DFT results

Calculations on scheelite-type YVO4 (+1% strain applied along the [001] axis) with HSE06+BSE yield a binding energy of the lowest direct exciton of 1.034 eV, an energy of the lowest bright exciton of 3.748 eV and a refractive index at 589 nm with excitons of 2.263. As measured, unstrained YVO4 (I41/amd) has a refractive index of 1.97 (at 800 nm).
Calculations on Ba2GeO4 (space group I4/mmm) with G0W0+BSE yield a binding energy of the lowest direct exciton of 0.552 eV, an energy of the lowest bright exciton of 4.426 eV and a refractive index at 589 nm with excitons of 2.075. In experiments on Ba2GeO4 (orthorhombic, Pnma), the refractive index is 1.83 (at 589 nm, least principal value).
Calculations on BaCaPH (space group P63mc) with G0W0+BSE yield a binding energy of the lowest direct exciton of 0.374 eV and a refractive index at 589 nm with excitons of 2.648.
Calculations on Ca2Ti2SO5 (space group Fmm2) with G0W0+BSE yield a binding energy of the lowest direct exciton of 0.774 eV, an energy of the lowest bright exciton of 4.161 eV and a refractive index at 589 nm with excitons of 2.107.
Calculations on AlVO4 (space group Fd-3m) with G0W0+BSE yield a binding energy of the lowest direct exciton of 1.667 eV, an energy of the lowest bright exciton of 3.754 eV and a refractive index at 589 nm with excitons of 2.061.
With G0W0+BSE, we obtain for GeCl3 (space group R-3) a binding energy of the lowest direct exciton of 1.611 eV, an energy of the lowest bright exciton of 5.547 eV, an onset of strong absorption (10 per μm) of 5.383 eV, a reflectance at 589 nm of 6.195 % and a refractive index at 589 nm of 1.663.
Calculations on GaTaO4 (space group F-43m) with HSE06+BSE yield a binding energy of the lowest direct exciton of 1.717 eV, an energy of the lowest bright exciton of 4.923 eV and a refractive index at 589 nm with excitons of 1.636.
With G0W0+BSE, we obtain for AlCl2I (space group C2/m) a binding energy of the lowest direct exciton of 1.411 eV, an energy of the lowest bright exciton of 4.992 eV and a refractive index at 589 nm with excitons of 1.765.
Calculations on KBe2BO3F2 (space group R32) (-1.5% (10-10) biaxial strain) with HSE06+BSE yield a binding energy of the lowest direct exciton of 1.334 eV and a refractive index at 589 nm with excitons of 1.557. Measurements on unstrained KBe2BO3F2 (R32) find a refractive index of 1.401 (single crystal, at 589.3 nm, along c).
With HSE06+BSE, we obtain for CsBrF2 (space group R-3m) (-1.5% (0001) biaxial strain) a binding energy of the lowest direct exciton of 3.036 eV and an energy of the lowest bright exciton of 3.612 eV.
Calculations on Cs2TaOBrCl4 (space group I4mm) with HSE06+BSE yield a binding energy of the lowest direct exciton of 1.616 eV.
With HSE06+BSE, we obtain for CsBrF6 (space group R-3m) a binding energy of the lowest direct exciton of 2.963 eV and an energy of the lowest bright exciton of 3.217 eV.